- C$_6$H$_4$N$_4$O$_2$Zn (P2$_1$2$_1$2$_1$): r²SCAN+rVV10 computed minimum direct band gap 3.36 eV
- C$_3$Cl$_2$ScZr$_3$ (P3m1): r²SCAN heat of formation -1.43 eV per atom